{"formula": "Cs2AuF6", "sg": "C2/m", "xc": "r2SCAN", "net magnetic moment [μB per formula unit]": 0.00}
{"formula": "Ru2Co5Ni3", "sg": "P3m1", "xc": "PBEsol", "remark": "another spin order may be lower", "magnetic moment [μB per formula unit]": 8.50}